{"formula": "monoclinic Li2Tl(CO3)(PO4)", "sg": "No. 11", "xc": "r²SCAN shifted to the HSE06 gap", "direct absorption edge (α = 1 μm⁻¹) [eV]": 4.02, "calculated blueshift of the absorption onset from the bandgap [eV]": 0.70, "direct absorption edge (α = 10 μm⁻¹) [eV]": 5.18, "direct absorption coefficient at 589 nm [per μm]": 0.00, "theoretical maximum power conversion efficiency of a 0.5 μm thick solar cell from direct absorption [%]": 0.3}
{"formula": "triclinic C18H14CuN8O8S2", "sg": "No. 2", "xc": "r²SCAN+rVV10 shifted to the HSE06 gap", "direct absorption edge (α = 1 μm⁻¹) [eV]": 2.98, "calculated blueshift of the absorption onset from the bandgap [eV]": 0.23, "direct absorption edge (α = 10 μm⁻¹) [eV]": 3.72, "direct absorption coefficient at 589 nm [per μm]": 0.00, "theoretical maximum power conversion efficiency of a 0.5 μm thick solar cell from direct absorption [%]": 4.5}
{"formula": "Al2Mo3O12", "sg": "Pbcn", "xc": "r²SCAN shifted to the HSE06 gap", "direct absorption edge (α = 1 μm⁻¹) [eV]": 5.39, "calculated blueshift of the absorption onset from the bandgap [eV]": 0.10, "direct absorption edge (α = 10 μm⁻¹) [eV]": 5.49, "direct absorption coefficient at 589 nm [per μm]": 0.00, "theoretical maximum power conversion efficiency of a 0.5 μm thick solar cell from direct absorption [%]": 0.0}
{"formula": "orthorhombic Ra3ThS7", "sg": "No. 44", "xc": "r²SCAN+rVV10 shifted to the HSE06 gap", "direct absorption edge (α = 1 μm⁻¹) [eV]": 3.27, "calculated blueshift of the absorption onset from the bandgap [eV]": 0.35, "direct absorption edge (α = 10 μm⁻¹) [eV]": 4.30, "direct absorption coefficient at 589 nm [per μm]": 0.00, "theoretical maximum power conversion efficiency of a 0.5 μm thick solar cell from direct absorption [%]": 1.9}
{"formula": "Ba2MnTaO6", "sg": "Pnma", "xc": "r²SCAN+U shifted to the HSE06 gap", "direct absorption edge (α = 1 μm⁻¹) [eV]": 3.02, "calculated blueshift of the absorption onset from the bandgap [eV]": 0.27, "direct absorption edge (α = 10 μm⁻¹) [eV]": 3.11, "direct absorption coefficient at 589 nm [per μm]": 0.00, "theoretical maximum power conversion efficiency of a 0.5 μm thick solar cell from direct absorption [%]": 3.9}
{"formula": "CeLuO3", "sg": "Pnma", "xc": "r²SCAN+U shifted to the HSE06 gap", "direct absorption edge (α = 1 μm⁻¹) [eV]": 4.13, "calculated blueshift of the absorption onset from the bandgap [eV]": 0.06, "direct absorption edge (α = 10 μm⁻¹) [eV]": 6.65, "direct absorption coefficient at 589 nm [per μm]": 0.00, "theoretical maximum power conversion efficiency of a 0.5 μm thick solar cell from direct absorption [%]": 0.0}
{"formula": "monoclinic Sr2AlPaO6", "sg": "No. 14", "xc": "r²SCAN shifted to the HSE06 gap", "direct absorption edge (α = 1 μm⁻¹) [eV]": 5.43, "calculated blueshift of the absorption onset from the bandgap [eV]": 0.06, "direct absorption edge (α = 10 μm⁻¹) [eV]": 6.15, "direct absorption coefficient at 589 nm [per μm]": 0.00, "theoretical maximum power conversion efficiency of a 0.5 μm thick solar cell from direct absorption [%]": 0.0}
{"formula": "rhombohedral BaZn2V2O8", "sg": "No. 148", "xc": "r²SCAN shifted to the HSE06 gap", "direct absorption edge (α = 1 μm⁻¹) [eV]": 4.75, "calculated blueshift of the absorption onset from the bandgap [eV]": 0.05, "direct absorption edge (α = 10 μm⁻¹) [eV]": 4.79, "direct absorption coefficient at 589 nm [per μm]": 0.00, "theoretical maximum power conversion efficiency of a 0.5 μm thick solar cell from direct absorption [%]": 0.0}
{"formula": "orthorhombic potassium gallium hydride", "sg": "No. 62", "xc": "r²SCAN shifted to the HSE06 gap", "direct absorption edge (α = 1 μm⁻¹) [eV]": 6.42, "calculated blueshift of the absorption onset from the bandgap [eV]": 0.18, "direct absorption edge (α = 10 μm⁻¹) [eV]": 6.55, "direct absorption coefficient at 589 nm [per μm]": 0.00, "theoretical maximum power conversion efficiency of a 0.5 μm thick solar cell from direct absorption [%]": 0.0}
{"formula": "trigonal K3Fe(PO4)2", "sg": "No. 164", "xc": "r²SCAN+U shifted to the HSE06 gap", "direct absorption edge (α = 1 μm⁻¹) [eV]": 3.33, "calculated blueshift of the absorption onset from the bandgap [eV]": 0.12, "direct absorption edge (α = 10 μm⁻¹) [eV]": 3.60, "direct absorption coefficient at 589 nm [per μm]": 0.00, "theoretical maximum power conversion efficiency of a 0.5 μm thick solar cell from direct absorption [%]": 2.1}
{"formula": "K2CrOF5", "sg": "Cmcm", "xc": "r²SCAN+U shifted to the HSE06 gap", "direct absorption edge (α = 1 μm⁻¹) [eV]": 5.11, "calculated blueshift of the absorption onset from the bandgap [eV]": 0.95, "direct absorption edge (α = 10 μm⁻¹) [eV]": 5.43, "direct absorption coefficient at 589 nm [per μm]": 0.00, "theoretical maximum power conversion efficiency of a 0.5 μm thick solar cell from direct absorption [%]": 0.0}
{"formula": "monoclinic Cs3PrY2Se6", "sg": "No. 12", "xc": "r²SCAN+rVV10 shifted to the HSE06 gap", "remark": "4f levels left out", "direct absorption edge (α = 1 μm⁻¹) [eV]": 3.25, "calculated blueshift of the absorption onset from the bandgap [eV]": 0.64, "direct absorption edge (α = 10 μm⁻¹) [eV]": 3.35, "direct absorption coefficient at 589 nm [per μm]": 0.00, "theoretical maximum power conversion efficiency of a 0.5 μm thick solar cell from direct absorption [%]": 2.2}
{"formula": "Ra3HgNb2O9", "sg": "P-3m1", "xc": "r²SCAN shifted to the HSE06 gap", "direct absorption edge (α = 1 μm⁻¹) [eV]": 4.51, "calculated blueshift of the absorption onset from the bandgap [eV]": 0.24, "direct absorption edge (α = 10 μm⁻¹) [eV]": 4.66, "direct absorption coefficient at 589 nm [per μm]": 0.00, "theoretical maximum power conversion efficiency of a 0.5 μm thick solar cell from direct absorption [%]": 0.0}
{"formula": "triclinic Zr2ON2", "sg": "No. 1", "xc": "r²SCAN shifted to the HSE06 gap", "direct absorption edge (α = 1 μm⁻¹) [eV]": 3.36, "calculated blueshift of the absorption onset from the bandgap [eV]": 0.49, "direct absorption edge (α = 10 μm⁻¹) [eV]": 3.92, "direct absorption coefficient at 589 nm [per μm]": 0.00, "theoretical maximum power conversion efficiency of a 0.5 μm thick solar cell from direct absorption [%]": 2.2}
{"formula": "rhombohedral C12H24B2F8Na5NdO21", "sg": "No. 155", "xc": "r²SCAN+rVV10 shifted to the HSE06 gap", "remark": "4f levels left out", "direct absorption edge (α = 1 μm⁻¹) [eV]": 7.20, "calculated blueshift of the absorption onset from the bandgap [eV]": 0.22, "direct absorption edge (α = 10 μm⁻¹) [eV]": 7.42, "direct absorption coefficient at 589 nm [per μm]": 0.00, "theoretical maximum power conversion efficiency of a 0.5 μm thick solar cell from direct absorption [%]": 0.0}
{"formula": "tetragonal potassium tetrabromoplatinate", "sg": "No. 123", "xc": "r²SCAN+rVV10 shifted to the HSE06 gap", "direct absorption edge (α = 1 μm⁻¹) [eV]": 4.45, "calculated blueshift of the absorption onset from the bandgap [eV]": 1.70, "direct absorption edge (α = 10 μm⁻¹) [eV]": 4.67, "direct absorption coefficient at 589 nm [per μm]": 0.00, "theoretical maximum power conversion efficiency of a 0.5 μm thick solar cell from direct absorption [%]": 0.4}
{"formula": "LuAlO3", "sg": "P63/mmc", "xc": "r²SCAN shifted to the HSE06 gap", "direct absorption edge (α = 1 μm⁻¹) [eV]": 5.82, "calculated blueshift of the absorption onset from the bandgap [eV]": 0.52, "direct absorption edge (α = 10 μm⁻¹) [eV]": 6.94, "direct absorption coefficient at 589 nm [per μm]": 0.00, "theoretical maximum power conversion efficiency of a 0.5 μm thick solar cell from direct absorption [%]": 0.0}
{"formula": "monoclinic Y2AlVO6", "sg": "No. 14", "xc": "r²SCAN+U shifted to the HSE06 gap", "direct absorption edge (α = 1 μm⁻¹) [eV]": 3.12, "calculated blueshift of the absorption onset from the bandgap [eV]": 0.05, "direct absorption edge (α = 10 μm⁻¹) [eV]": 5.39, "direct absorption coefficient at 589 nm [per μm]": 0.00, "theoretical maximum power conversion efficiency of a 0.5 μm thick solar cell from direct absorption [%]": 1.5}
{"formula": "tetragonal manganese(II) dicyanamide", "sg": "No. 136", "xc": "r²SCAN shifted to the HSE06 gap", "direct absorption edge (α = 1 μm⁻¹) [eV]": 5.14, "calculated blueshift of the absorption onset from the bandgap [eV]": 0.19, "direct absorption edge (α = 10 μm⁻¹) [eV]": 5.55, "direct absorption coefficient at 589 nm [per μm]": 0.00, "theoretical maximum power conversion efficiency of a 0.5 μm thick solar cell from direct absorption [%]": 0.0}
{"formula": "orthorhombic BaSn2IF5", "sg": "No. 51", "xc": "r²SCAN shifted to the HSE06 gap", "direct absorption edge (α = 1 μm⁻¹) [eV]": 3.66, "calculated blueshift of the absorption onset from the bandgap [eV]": 0.27, "direct absorption edge (α = 10 μm⁻¹) [eV]": 4.10, "direct absorption coefficient at 589 nm [per μm]": 0.00, "theoretical maximum power conversion efficiency of a 0.5 μm thick solar cell from direct absorption [%]": 0.7}
{"formula": "triclinic Lu3TaO7", "sg": "No. 2", "xc": "r²SCAN shifted to the HSE06 gap", "direct absorption edge (α = 1 μm⁻¹) [eV]": 5.35, "calculated blueshift of the absorption onset from the bandgap [eV]": 0.26, "direct absorption edge (α = 10 μm⁻¹) [eV]": 5.89, "direct absorption coefficient at 589 nm [per μm]": 0.00, "theoretical maximum power conversion efficiency of a 0.5 μm thick solar cell from direct absorption [%]": 0.0}
{"formula": "monoclinic RbAlBP2O8(OH)", "sg": "No. 14", "xc": "r²SCAN shifted to the HSE06 gap", "direct absorption edge (α = 1 μm⁻¹) [eV]": 8.30, "calculated blueshift of the absorption onset from the bandgap [eV]": 1.07, "direct absorption edge (α = 10 μm⁻¹) [eV]": 9.15, "direct absorption coefficient at 589 nm [per μm]": 0.00, "theoretical maximum power conversion efficiency of a 0.5 μm thick solar cell from direct absorption [%]": 0.0}
{"formula": "monoclinic C12H12Cl2GaN", "sg": "No. 4", "xc": "r²SCAN+rVV10 shifted to the HSE06 gap", "direct absorption edge (α = 1 μm⁻¹) [eV]": 3.94, "calculated blueshift of the absorption onset from the bandgap [eV]": 0.02, "direct absorption edge (α = 10 μm⁻¹) [eV]": 3.96, "direct absorption coefficient at 589 nm [per μm]": 0.00, "theoretical maximum power conversion efficiency of a 0.5 μm thick solar cell from direct absorption [%]": 0.0}
{"formula": "orthorhombic Ba2SrF6", "sg": "No. 71", "xc": "r²SCAN shifted to the HSE06 gap", "direct absorption edge (α = 1 μm⁻¹) [eV]": 8.90, "calculated blueshift of the absorption onset from the bandgap [eV]": 0.16, "direct absorption edge (α = 10 μm⁻¹) [eV]": 9.53, "direct absorption coefficient at 589 nm [per μm]": 0.00, "theoretical maximum power conversion efficiency of a 0.5 μm thick solar cell from direct absorption [%]": 0.0}